DFT results

[EAM (force field)] Ag3Ti4 (I4/mmm): elastic modulus C44 = 47.83 GPa, Poisson's ratio (Voigt–Reuss–Hill average) = 0.358, polycrystalline longitudinal elastic wave velocity v_l = 4.442 km s⁻¹, S-wave velocity of the polycrystalline material = 2.086 km s⁻¹, Debye temperature (elastic) = 267.8 K
[r²SCAN+rVV10] Tl3Pb2UTe6 (C2/m): volume per atom = 35.2 Å³ per atom
[HSE06] TiWSi2 (P2_1/m): volume per atom = 14.3 Å³ per atom
[HSE06] half-Heusler BiNiLu: calculated direct gap E_g^dir = 0.74 eV, calculated band gap in the presence of spin-orbit coupling = 0.08 eV, calculated lowest direct energy gap with spin–orbit effects = 0.67 eV
[r2SCAN] GaMgSc2C (P4/mmm): bare conduction-electron plasma energy E_p = 4.12 eV, first (lowest) plasmon energy = 13.31 eV, solar absorptivity of the opaque material = 50 %, visible light transmittance of a 10 nm film = 37 %, bandwidth of hyperbolic dispersion = 0.00 eV, average imaginary part of the interband relative permittivity (800–2500 nm) = 18
[r2SCAN] ZnCo2Ca (R3m): ρλ figure of merit along the worst transport axis = 43.7 ×10⁻¹⁶ Ω m², current spin polarization = 51 %
[r²SCAN+rVV10] glassy Si0.79B0.21OxNy (N/(N+O) = 0.18) (remark: a learned potential made the glass): longitudinal speed of sound = 6.39 km s⁻¹, transverse acoustic velocity = 3.74 km s⁻¹
[r²SCAN shifted to the HSE06 gap] PmPdSbO6 (P-31c): long-wavelength limit of the optical refractive index n_∞ = 2.17, optical permittivity ε_opt = 4.71, refractive index at 589 nm = 2.26, birefringence Δn at long wavelengths = 0.129, refractive-index anisotropy at 589 nm = 0.152, Abbe number V_d = 17